Simulation summary

We ran r2SCAN+rVV10 on C2H7I3N2O2 (space group P21/c) and found that its E above hull is 97 meV/atom, its cohesive energy is 3.71 eV per atom, its ρ_calc is 3.15 g/cm^3 and its DFT+SOC formation energy is -0.493 eV per atom. When Bi1 Br8 Na1 Sn2 (space group P2/m) is calculated with r2SCAN+rVV10, the E above hull is 37 meV/atom, the cohesive energy is 2.83 eV per atom, the ρ_calc is 4.56 g/cm^3 and the DFT+SOC formation energy is -0.917 eV per atom. We ran r2SCAN on Ca2SnO4 (space group Imma) and found that its E above hull is 77 meV/atom, its cohesive energy is 5.34 eV per atom, its ρ_calc is 4.26 g/cm^3 and its DFT+SOC formation energy is -2.651 eV per atom. When C8H20N14Ni (space group P-1) is calculated with r2SCAN+rVV10, the E above hull is 190 meV/atom, the cohesive energy is 4.26 eV per atom and the ρ_calc is 1.80 g/cm^3.